Simulation summary

Ti7Br16 (P2_1/c) by HSE06 → largest absolute integrated magnetization in any Ti atomic sphere 1.60 Bohr magnetons
PaCCl (C2/m) by HSE06 → largest absolute integrated magnetization in any Pa atomic sphere 0.43 Bohr magnetons
FrHfCl14 (P1) by HSE06 → largest absolute integrated magnetization in any Cl atomic sphere 0.21 Bohr magnetons
Li2CdCoF6 (R3) by HSE06 → largest absolute integrated magnetization in any Co atomic sphere 2.65 Bohr magnetons
hollandite KIr4O8 (C2/m) by HSE06 → largest absolute integrated magnetization in any Ir atomic sphere 0.34 Bohr magnetons, largest absolute integrated magnetization in any O atomic sphere 0.25 Bohr magnetons
Cs3WF6 (P4/mnc) by HSE06 → largest absolute integrated magnetization in any W atomic sphere 1.51 Bohr magnetons
Ag3PdF8 (C222) by HSE06 → largest absolute integrated magnetization in any Ag atomic sphere 0.53 Bohr magnetons, largest absolute integrated magnetization in any F atomic sphere 0.14 Bohr magnetons
MnMoF6 (R-3) by HSE06 → largest absolute integrated magnetization in any Mn atomic sphere 4.27 Bohr magnetons, largest absolute integrated magnetization in any Mo atomic sphere 1.10 Bohr magnetons